Calculated properties

D022 TiAl3 in I4/mmm, W substituting for Ti, 1 in 9 by SOGGA → DOS within ~0.4 eV of E_F 0.395 states/eV per atom
GaAlSb2 in I-42d, interstitial H by HSE06 → (1+/1−) defect level above the top of the valence band 0.55 eV, (1+/1−) defect level below the bottom of the conduction band 0.86 eV